Computed values

Formula	Space group	Theory	Result
Pb5MgSe6	#12	HSE06 hybrid DFT	unit cell volume (Z = 2) 670.7 Å³
Rb2PbSnF6	#123	DFT (PBEsol)	unit cell volume (10 atoms) 210.7 Å³
Sc2SeP	#166	SOGGA	volume of the conventional unit cell (hexagonal axes) 225.2 Å³; number of formula units Z 3
C	#227	GFN1-xTB (tight binding)	unit cell volume 44.53 Å³; number of atoms in the cell 8; volume per atom 5.566 Å³